Computed values

crystal & symmetry & system & method & remark & result & lab value \\
\hline
Cs3CdCl5 & I4/mcm & - & HSE06 & - & theoretical smallest valence-to-conduction band separation at the same k-point 4.98 eV & - \\
Ge3Si7 & Imm2 & +1.6% biaxial strain in the (001) plane, other dimensions held & PBEsol & doubtful: the gap is so narrow that the bands may be inverted & m$_{h}$* (harmonic average over directions) 0.199 m0 & - \\
rhombohedral Cs$_{2}$OsO$_{4}$Cl$_{2}$ & #160 & start: r²SCAN & GW (G0W0 from r²SCAN) & - & theoretical VBM–CBM gap 4.61 eV & - \\
RuP4H4 & I222 & - & r2SCAN & - & mass per unit volume 3.48 g/cm^3; decomposition energy (negative if stable) 45 meV atom⁻¹; cohesive energy 3.49 eV per atom & - \\
hexagonal YMnCo$_{4}$ & #191 & transition: Curie & PBE force theorem & - & Curie-Weiss temperature Θ$_{CW}$ from force-theorem exchange parameters 1175 K; magnon bandwidth W (force theorem) 642 meV; spin-wave stiffness D from the magnetic force theorem 455 meV Å² & - \\
L12 LuPd$_{3}$ & - & - & PBEsol & - & lowest zone-centre optic mode frequency (negative when imaginary) 116.9 cm-1; electron-phonon coupling parameter 0.216; electronic mean free path ℓ at room temperature 17.33 nm & - \\
tetragonal CsAgI$_{2}$ & #119 & temperature: 300 & PET-MAD, anharmonic (SCPH) (on a structure that the potential relaxed and DFT didn't) & - & lowest static phonon frequency in the supercell at room temperature (SCPH, machine-learned potential) 14 cm-1; static ω of the softest cell-doubling phonon (T = 300 K, SCPH, ML potential) 21 cm-1; static-limit frequency of the softest q = 0 optical phonon (if polar) at room temperature from SCPH with a machine-learned force field 35 cm-1; σ^A(300 K) from SCPH using an ML potential 0.43; MLIP-based SCPH lattice vibrational free energy at room temperature -103.0 meV atom⁻¹; dynamical stabilization temperature (SCPH, machine-learned potential) 0.0 K & - \\
tetragonal Sr$_{2}$Pb$_{3}$In$_{6}$Te$_{5}$ & #123 & - & r²SCAN+rVV10 & - & magnetic moment 0.00 μ_B/atom & - \\
tetragonal yttrium dicarbide & - & - & PBE & - & mass per unit volume 4.48 g/cm^3; cohesive energy 6.85 eV per atom; DOS(E$_{F}$) 0.26 per eV per atom & density 4.528 g/cm³ (CaC2 type), cohesive energy 6.81 eV per atom (tetragonal, atomization energy from thermochemical data at 298 K) \\
trigonal CsCaAuHg$_{3}$ & #156 & - & r2SCAN & - & resistivity ρ at 300 K 49.9 micro-ohm cm & - \\
ZrOS & P3m1 & - & HSE06 & - & theoretical VBM–CBM gap 2.65 eV & - \\
CsNaRu2O6 & P-31m & - & r²SCAN+rVV10 & - & largest local moment 1.37 Bohr magnetons; magnetic polarization J 0.00 T & - \\
monoclinic Tl$_{2}$Re$_{3}$Se$_{6}$ & #15 & - & HSE06 & - & theoretical VBM–CBM gap 1.59 eV & - \\
monoclinic BiSbTe$_{3}$ & #10 & sheet, 2-layer stack & PBE+D3(BJ) & doubtful & energy of cleavage 0.36 J/m2 & - \\
beta-brass (CuZn) & #221 & (111)-plane biaxial strain: -2% & r2SCAN & - & theoretical VBM–CBM gap 0.00 eV & unstrained CuZn (Pm-3m): band gap 0 eV (metallic, no gap) \\
BaB2C6 & P6/mmm & - & PBEsol, harmonic & - & lowest Γ-point optical phonon frequency (PBEsol, negative if imaginary) 68 cm-1; PBEsol maximum zone-center phonon frequency without the nonanalytic term 1372 cm-1; min ω$_{ph}$(q) over cell-doubling q (PBEsol, < 0 if imaginary) 28 cm-1; PBEsol minimum phonon frequency ω$_{min}$ (negative if imaginary, otherwise set to 0) 0 cm-1; upper edge of the PBEsol phonon spectrum 1398 cm-1; average phonon frequency (PBEsol) 741 cm-1 & - \\
full-Heusler LiPd$_{2}$Ge & - & under uniaxial strain of -3% in the [001] direction, other dimensions fixed & PET-MAD-S 1.6 (machine-learned potential) & - & lowest zone-centre optic mode frequency (negative when imaginary) 123.9 cm-1 & - \\
VZrTiN3 & I4mm & on the lattice of HfZrTiN3 & r2SCAN & - & DOS near E$_{F}$ (about ±0.2 eV) 0.479 states/eV per atom; spin polarization near the Fermi level 34.96 %; largest atomic spin magnetic moment 1.960 Bohr magnetons & - \\
Li5AuBi2 & R-3m & - & r²SCAN+rVV10 & - & mass per unit volume 6.30 g/cm^3; cohesive energy 2.61 eV per atom; DOS(E$_{F}$) 0.114 per eV per atom & - \\
orthorhombic ScNiSi$_{3}$ & #65 & (151)-oriented surface, non-spin-polarized & r2SCAN & - & E$_{vac}$ − E$_{F}$ 4.53 eV & - \\
hexagonal SnTa$_{2}$WS$_{6}$ & #182 & - & HSE06 & - & theoretical smallest valence-to-conduction band separation at the same k-point 1.04 eV & - \\
monoclinic Cs$_{2}$MgBr$_{4}$ & #11 & - & r2SCAN & - & mass per unit volume 3.55 g/cm^3; decomposition energy (negative if stable) 11 meV atom⁻¹; cohesive energy 3.13 eV per atom & - \\
KAsP2O8 & P-3 & - & an independent-particle absorption spectrum (r²SCAN, shifted to HSE06's gap) & - & birefringence (λ = 589 nm) 0.053; n(589 nm) 1.65; theoretical blueshift of the optical absorption onset from the electronic band gap 0.30 eV & - \\
aluminum (Al) & - & under uniaxial strain of +2% in the [001] direction, other dimensions fixed & r2SCAN & - & resistivity ρ at 300 K 2.3 micro-ohm cm & unstrained Al (fcc, Fm-3m): resistivity 2.82 μΩ cm (293 K) \\